rhombohedral SrHgO$_{2}$ (No. 166)
functional: LDA
unit cell volume (hexagonal axes, 12 atoms): 224.7 Å³
volume per atom: 18.73 Å³